Calculated properties

At the r²SCAN+rVV10 level, As2Bi4Se3 (space group P-3m1) shows an exfoliation energy of 19.2 meV/Å², an exfoliation energy of 32 meV/atom and a layer ionisation energy of 5.75 eV. At the r²SCAN+rVV10 level, ordered BiOI0.75Cl0.25 (space group Amm2) shows an exfoliation energy of 15.8 meV/Å², an exfoliation energy of 41 meV/atom and a layer step in vacuum level of 0.12 eV. At the r²SCAN+rVV10 level, Al2SSe2 (space group C2/m) shows an exfoliation energy of 15.7 meV/Å², an exfoliation energy of 36 meV/atom, a layer ionisation energy of 6.55 eV and a layer electron affinity of 3.96 eV. According to vdW-DF3-opt2, 1T-Ta2CS2 (space group P-3m1) has an exfoliation energy of 25.54 meV/Å². At the r²SCAN+rVV10 level, InSbTe3 (space group P21/m) shows an exfoliation energy of 19.0 meV/Å², an exfoliation energy of 59 meV/atom and a layer ionisation energy of 5.12 eV. At the vdW-DF3-opt2 level, Ba2H2O2Pb4S5 (space group R-3m) shows an exfoliation energy of 18.0 meV/Å², a depth of a free layer's highest filled level below the vacuum's of 2.32 eV, a net moment of a free layer of 0 μB per nm², a theoretical excess of a free layer's least direct gap over its band gap of 0.00 eV and a theoretical excess of a free layer's band gap over the crystal's of -0.13 eV. At the r²SCAN+rVV10 level, NiSr4 (space group Cmce) shows an exfoliation energy of 49.3 meV/Å², an exfoliation energy of 291 meV/atom, a layer states at Fermi level of 0.90 per eV per atom, a layer work function of 2.60 eV and a layer thickness between outermost nuclei of 4.75 Å. At the r²SCAN+rVV10 level, C24H16Cd2N18 (space group P-1) shows an exfoliation energy of 15.2 meV/Å², an exfoliation energy of 17 meV/atom, a layer ionisation energy of 4.90 eV and a layer electron affinity of 3.10 eV.